HISS+SOC run on TaNb3Mo (P-1), (100) surface, 10.3 Å film (remark: doubtful: it includes the strain energy of another functional's geometry) finished: surface energy per unit area = 2.77 J m-2
r2SCAN+rVV10 run on NaTlS3 (Cm), (110) surface plane finished: surface energy per unit area = 0.29 J m-2
DFT-r2SCAN run on D022 NbPd3 (I4/mmm), (114) surface finished: surface energy per unit area = 2.18 J m-2
DFT-PBEsol run on Hg5Pb (Pmmn), (021) surface finished: surface energy per unit area = 0.35 J m-2
DFT-r2SCAN run on LaPdSn (Pnma), (001) surface, ending in La over PdSn finished: surface energy per unit area = 1.24 J m-2
r2SCAN+rVV10 run on AgBi7O8Cl8 (P4mm), (102) surface plane finished: surface energy per unit area = 0.50 J m-2
DFT-r2SCAN run on Co3Al2B2 (Cmmm), (061) surface plane, B termination above Co finished: surface energy per unit area = 1.78 J m-2
DFT-r2SCAN run on CaCl2 (Pa-3), (201) surface plane finished: surface energy per unit area = 0.35 J m-2